Crystal, Symmetry, Theory, Cell volume (Z = 1) [Å³]
triclinic K3Na(SeS)(CO3), P1, r2SCAN, 207.7